[r2SCAN+U] Sr2YNpO6 (P21/c): volume = 15.3 Å³ per atom
[MACE-MPA-0 (machine-learned potential)] tetragonal Si₂SnGe (No. 115), 3 + 3 superlattice: volume = 24.5 Å³ per atom
[DFT-LDA] tetragonal LuAu₂ (No. 139): volume = 18.7 Å³ per atom
[DFT (r2SCAN)] orthorhombic YSc₅In₂ (No. 55): volume = 24.2 Å³ per atom